DFT results

DFT-r2SCAN run on K2Se5 (space group C2/m) finished: conventional cell volume (Z = 2) = 408.5 Å³
DFT-r2SCAN run on Sr3Ti2Nb4O11 (space group P4/mmm) finished: conventional cell volume (20 atoms) = 261.4 Å³
r2SCAN+U run on tetragonal NiVF4 (space group P-42_1m) finished: conventional cell volume (36 atoms) = 424.4 Å³
r2SCAN+D3(BJ)-ATM+SOC run on LaPdCd (space group P-62m) finished: conventional cell volume (Z = 3) = 212.1 Å³, volume per atom = 23.56 Å³